Calculated properties

| formula | symmetry | case | method | remark | cleaving energy [J/m^2] |
|---|---|---|---|---|---|
| WMoO6 | Pm | sheet, 2 layers | rev-vdW-DF2 | - | 0.32 |
| Hf2Te3S3 | Pm | sheet, 3 layers | PBE+D3(BJ) | doubtful | 0.46 |
| HfSn4S10 | C2/m | nanosheet, 1L | LDA | doubtful: it includes the strain energy of another functional's geometry | 0.32 |
| PtSSe | P21/m | sheet, 1 layer | PBE+D3(BJ) | - | 0.60 |
| ordered Hf0.8Zr0.2Se2 | C2/m | nanosheet, N = 2 layers | r²SCAN+D3(BJ) | - | 0.37 |
| GaB3N3As | Cm | sheet, 2 layers | LDA | - | 0.28 |
| InGaSSe | P3m1 | sheet, 1 layer | PBE+D3(BJ) | - | 0.36 |
| WSSe | R3m | sheet, 2 layers | PET-OMAD-S+D3(BJ) (machine-learned potential) | - | 0.98 |
| BN | Fmm2 | sheet, 4 layers | rev-vdW-DF2 | - | 0.37 |
| C | R-3m | nanosheet, 1L | LDA | - | 0.24 |
| FeOCl-type TiNI | - | nanosheet, 1L | LDA | - | 0.15 |
| InTe | R3m | sheet, 2 layers | PBE+D3(BJ) | - | 0.32 |
| Janus SnSSe | P3m1 | nanosheet, N = 2 layers | r²SCAN+D3(BJ) | - | 0.30 |
| CoC2N2S2 | C2/m | nanosheet, 1L | rev-vdW-DF2 | - | 0.26 |
| Sb2Te3 | R-3m | nanosheet, N = 3 layers | PET-OMAD-S+D3(BJ) (machine-learned potential) | - | 0.82 |
| ordered In0.5Ga0.5S | R3m | nanosheet, N = 3 layers | PBE+D3(BJ) | - | 0.31 |
| GeS | R3m | nanosheet, N = 3 layers | rev-vdW-DF2 | - | 0.82 |
| WReSe4 | Cm | sheet, 1 layer | optB88-vdW | - | 0.41 |
| tetradymite-type Bi2SeTe2 | - | nanosheet, N = 3 layers | r²SCAN+D3(BJ) | - | 0.31 |
| 3R-MoSSe | R3m | sheet, 4 layers | LDA | - | 0.30 |
| LuOBiS2 | P4/nmm | nanosheet, 1L | PBE+D3(BJ) | - | 0.67 |
| MoReS4 | Cm | nanosheet, 1L | LDA | - | 0.40 |
| ordered TiS1.5Se0.5 | Cm | nanosheet, N = 3 layers | LDA | - | 0.35 |
| 10H-PbI2 | P3m1 | nanosheet, N = 3 layers | PET-OMat-S+D3(BJ) (machine-learned potential) | - | 0.20 |